## La5Co2 (space group C2/c), (110) surface, ending in La over Co
r2SCAN results
outer atoms move out from slab middle (La): -0.21 Å

## Hf2Cu2Ga3 (space group Cmcm, #63)
r2SCAN results
states at the Fermi level: 0.22 per eV per atom

## ScMo3 (space group Immm, #71)
r2SCAN results
unscreened plasma energy of free electrons: 5.47 eV
least unscreened plasma energy over polarisations: 4.89 eV
lowest plasmon: 10.91 eV
plasmonic quality −ε1/ε2 at 633 nm: 0.12
sunlight absorbed by an opaque piece: 34 %
daylight through a 10 nm film: 14 %

## Y6PdBr10 (space group P-1, #2), at 600 K
r2SCAN+rVV10 results
lattice thermal conductivity (a): 0.58 W/(m K)
lattice thermal conductivity (b): 0.51 W/(m K)
lattice thermal conductivity (c): 0.48 W/(m K)

## C10H12F8 (space group P21/c, #14)
r2SCAN+rVV10 results
mean Bader basin volume (C): 6.3 Å³
mean Bader basin volume (H): 5.8 Å³
mean Bader basin volume (F): 14.7 Å³

## AgInSeS(110) slab (space group I212121, #24), S-terminated, with AgIn beneath, from the bulk band edges
HSE06 results
surface ionization energy: 6.20 eV

## AlAm3O6 (space group Cmc21)
r2SCAN results
mean electron mass: 22.00 m_e

## NiCu (space group P4/nmm)
PBEsol results
phonon-limited resistivity at 300 K: 3.0 μΩ cm